Computed values

With GGA-PBEsol, we obtain for orthorhombic Cu2HgSiSe2Te2 (Aem2, no. 39) a unit cell volume (Z = 4) of 793.5 Å³.

With r2SCAN meta-GGA, we obtain for trigonal Co2Sn2Ge (P-3m1, no. 164) a volume of the unit cell of 1049 Å³ and a number of formula units Z of 12.

With r2SCAN meta-GGA, we obtain for trigonal Y2TeS2 (P-3m1, no. 164) a volume of the conventional unit cell (5 atoms) of 133.2 Å³.

Calculations on tetragonal Mo2TcAl2Si4 (I4/mmm, no. 139) with GGA-PBEsol yield a volume of the unit cell of 243.9 Å³, a number of formula units Z of 2 and a volume per atom of 13.55 Å³.

With GGA-PBEsol, we obtain for hexagonal CaCo3Ru3P4 (P-6m2, no. 187) a unit-cell volume of 138.3 Å³ and a number of formula units Z of 1.

With HSE06 hybrid DFT, we obtain for Mg4RhCu (I422) a volume of the conventional unit cell (Z = 2) of 217.9 Å³.

Calculations on triclinic AgAuAl2 (P-1, no. 2) with PET-OMat-S (machine-learned potential) yield a unit cell volume of 276.4 Å³ and a number of formula units Z of 4.

Calculations on orthorhombic Mn2Rh3As (Immm, no. 71) with r2SCAN meta-GGA yield a conventional cell volume (24 atoms) of 333.6 Å³ and a volume per atom of 13.90 Å³.

With PET-MAD-S 1.6+D3(BJ) (machine-learned potential), we obtain for akimotoite (MgSiO3) (R-3) a volume of the conventional unit cell (hexagonal axes, 30 atoms) of 260.0 Å³.

With BEEF-vdW, we obtain for PdRh2PtAg2 (C2/m) a volume of the unit cell of 385.3 Å³ and a number of atoms in the cell of 24.

Calculations on tetragonal Mg2BiI (P4/mmm, no. 123) with TM yield a unit cell volume (4 atoms) of 111.6 Å³.

With DFT-LDA, we obtain for tetragonal Ta3Ga2 (P4/mbm, no. 127) a volume of the unit cell (Z = 2) of 159.3 Å³ and a volume per atom of 15.93 Å³.

Calculations on rocksalt rubidium fluoride with RPBE yield a unit cell volume (8 atoms) of 207.8 Å³ and a volume per atom of 25.97 Å³.

Calculations on orthorhombic Pb3HfZr2O9 (Cmmm, no. 65) with GGA-PBE yield a unit-cell volume of 437.7 Å³ and a number of atoms in the cell of 30.

With r2SCAN meta-GGA, we obtain for LiIr2Sn2 (Pmmn) a unit cell volume (Z = 2) of 181.1 Å³.

Calculations on tetragonal iron (Fe) (I4/mmm, no. 139) with GGA-PBEsol yield a volume of the unit cell of 20.33 Å³, a number of atoms in the cell of 2 and a volume per atom of 10.16 Å³.